Computed values

When CaGa6Mg2 in Immm, #71 is calculated with r2SCAN meta-GGA, the CIELAB lightness L* is 83, the a* is -1, the CIELAB b* is -2 and the CIELAB chroma C* is 2.

We ran r2SCAN meta-GGA on La4Pd5Cu2 in P2/m and found that its CIELAB lightness L* is 72, its a* is 2, its CIELAB b* is 1 and its CIELAB chroma C* is 2.

When Ag7Te in Fm-3m is calculated with r2SCAN meta-GGA, the CIELAB lightness L* is 88, the a* is 1, the CIELAB b* is 11 and the CIELAB chroma C* is 11.

We ran r2SCAN meta-GGA on PdPtAuAl in P4mm and found that its CIELAB lightness L* is 82, its a* is 2, its CIELAB b* is 11 and its CIELAB chroma C* is 11.

When CeF8K3 in Pm-3m, #221 is calculated with r2SCAN meta-GGA, the CIELAB lightness L* is 24, the a* is 16 and the CIELAB chroma C* is 16.

When Cu5Pt2Zn in Pbam, #55 is calculated with r2SCAN meta-GGA, the CIELAB lightness L* is 84, the a* is 2, the CIELAB b* is 4 and the CIELAB chroma C* is 5.

When BaGaSc in P4/nmm, #129 is calculated with r2SCAN meta-GGA, the CIELAB lightness L* is 75, the a* is 0.00, the CIELAB b* is 2 and the CIELAB chroma C* is 2.

We ran r2SCAN meta-GGA on AlGaLa2 in Amm2, #38 and found that its CIELAB lightness L* is 80, its a* is -3, its CIELAB b* is -2 and its CIELAB chroma C* is 3.

We ran r2SCAN meta-GGA on half-Heusler AgAsMg and found that its CIELAB lightness L* is 67, its a* is 3, its CIELAB b* is 5 and its CIELAB chroma C* is 6.

When GeLi2Zn in P63/mmc, #194 is calculated with r2SCAN meta-GGA, the CIELAB lightness L* is 72, the a* is -3, the CIELAB b* is -6 and the CIELAB chroma C* is 7.

When Ca2Ge3SnZn4 in P-4m2, #115 is calculated with r2SCAN meta-GGA, the CIELAB lightness L* is 76, the a* is 1, the CIELAB b* is -6 and the CIELAB chroma C* is 6.

We ran r²SCAN+rVV10 on BrHg2In in Cmcm, #63 and found that its CIELAB lightness L* is 79, its a* is -3, its CIELAB b* is -2 and its CIELAB chroma C* is 3.

We ran r2SCAN meta-GGA on BaPtSi in P21/c, #14 and found that its CIELAB lightness L* is 70, its a* is 2, its CIELAB b* is 8 and its CIELAB chroma C* is 9.

When Al8GeRh2 in C2/m, #12 is calculated with r2SCAN meta-GGA, the CIELAB lightness L* is 82, the a* is 1, the CIELAB b* is -2 and the CIELAB chroma C* is 2.

We ran r²SCAN+rVV10 on Bi2CaGa2 in R-3m, #166 and found that its CIELAB lightness L* is 76, its a* is -2, its CIELAB b* is 0.00 and its CIELAB chroma C* is 3.

When Ni2Sc3 in R-3, #148 is calculated with r2SCAN meta-GGA, the CIELAB lightness L* is 79, the a* is -1, the CIELAB b* is 5 and the CIELAB chroma C* is 5.

When Zr4IrZn in I422 is calculated with r2SCAN meta-GGA, the CIELAB lightness L* is 80, the a* is 1, the CIELAB b* is 2 and the CIELAB chroma C* is 2.

We ran r2SCAN meta-GGA on Pt5As in C2/m and found that its CIELAB lightness L* is 82, its a* is 1, its CIELAB b* is 4 and its CIELAB chroma C* is 4.

When FeScZn4 in F-43m, #216 is calculated with r2SCAN meta-GGA, the CIELAB lightness L* is 79, the a* is 1, the CIELAB b* is 1 and the CIELAB chroma C* is 1.

When Ge2Mg2Rh3 in R3m, #160 is calculated with r2SCAN meta-GGA, the CIELAB lightness L* is 79, the a* is 0.00, the CIELAB b* is 10 and the CIELAB chroma C* is 10.

We ran r2SCAN meta-GGA on Al3Ir4Ta in P4/mmm, #123 and found that its CIELAB lightness L* is 76, its a* is -4, its CIELAB b* is 9 and its CIELAB chroma C* is 10.

We ran r2SCAN meta-GGA on AlAu4Y5 in P4/mmm, #123 and found that its CIELAB lightness L* is 75, its a* is 2, its CIELAB b* is 7 and its CIELAB chroma C* is 8.

When As3S4Sc8Se in R-3m, #166 is calculated with r2SCAN meta-GGA, the CIELAB lightness L* is 56, the a* is -4, the CIELAB b* is -3 and the CIELAB chroma C* is 5.

We ran r2SCAN meta-GGA on MnPd2V in P4/mmm, #123 and found that its CIELAB lightness L* is 82, its a* is 0.00, its CIELAB b* is -5 and its CIELAB chroma C* is 5.